| Compound | Space group | Theory | V/N [Å³ per atom] |
|---|---|---|---|
| YSc2Ni3 | P4/mmm | PET-OMat-S (machine-learned potential) | 17 |
| EuCdB5O10 | P21/c | DFT-r2SCAN | 10 |
| HfTi2Ir2In3 | Amm2 | DFT-r2SCAN | 18 |
| RuPSe | P21/c | DFT-r2SCAN | 16 |